Calculated properties

H3SI [R3m] / r²SCAN+D3(BJ) (remark: doubtful: it relaxed to a cell whose proportions differ from the given one's by over 8%) / unit cell volume (hexagonal axes, Z = 3) 265.9 Å³
Cu [Fm-3m] / GGA-PBE / unit-cell volume 47.82 Å³ / number of atoms in the cell 4
YCo3As3 [Ama2] / GGA-PBE / volume of the conventional unit cell (28 atoms) 472.1 Å³
rhombohedral Ca2LaC2 [R-3m] / rVV10 / unit cell volume (hexagonal axes, Z = 3) 365.9 Å³
cubic Rb2HgF6 [Fm-3m] / AM05 / volume of the conventional unit cell (Z = 4) 695.4 Å³ / volume per atom 19.32 Å³
FrRbK2Br4 [P2/m] / r²SCAN / volume of the conventional unit cell 330.0 Å³ / number of atoms in the cell 8
monoclinic Ga7As3Sb4 [Cm] / PET-OMAD-S (machine-learned potential) / unit cell volume 724.8 Å³ / number of atoms in the cell 28 / volume per atom 25.89 Å³
orthorhombic Cd3Hg2S5 [Imm2] / BEEF-vdW / cell volume V 542.1 Å³ / number of formula units Z 2 / volume per atom 27.11 Å³
rhombohedral Lu2Zr11C12 [R-3m] / r²SCAN / volume of the unit cell (hexagonal axes, 75 atoms) 1042 Å³
tetragonal Sr2Pd3AgSn4 [P-4m2] / r²SCAN / cell volume (Z = 1) 237.0 Å³
cubic Au3VSe4 [P-43m] / HSE / cell volume V 222.1 Å³ / number of atoms in the cell 8
cubic SiC2N4 [Pn-3m] / TPSS / unit cell volume 296.8 Å³ / number of formula units Z 2